| Formula | Space group | Method | Mean Bader basin volume V_Bader of Sr [Å^3] | Mean Bader basin volume V_Bader of Ru [Å^3] | Mean Bader basin volume V_Bader of Ge [Å^3] | Mean Bader basin volume V_Bader of N [Å^3] |
|---|---|---|---|---|---|---|
| Sr2Ru2Ge2N | C2/m | r²SCAN | 18.7 | 20.4 | 24.7 | 13.4 |